Calculations on monoclinic Pd₄Cu₃Ge₂ [C2/m] with r2SCAN yield a Pd 4d orbital occupancy per atom of 9.4, a palladium 4d band centre (filled states only, Fermi level at zero) of -3.55 eV, a Cu 3d orbital occupancy per atom of 9.8, a copper 3d band centre (filled states only, Fermi level at zero) of -2.81 eV, a Ge 4s orbital occupancy per atom of 1.5 and a germanium 4s band centre (filled states only, Fermi level at zero) of -9.44 eV. With r2SCAN+U, we obtain for VO(SeO3) [P21/c] a second-order elastic constant C44 of 93.6 GPa, a second-order elastic constant C55 of 28.0 GPa, a second-order elastic constant C66 of 19.6 GPa, a second-order elastic constant C15 of -1.5 GPa, a second-order elastic constant C25 of -15.5 GPa and a second-order elastic constant C35 of -35.7 GPa.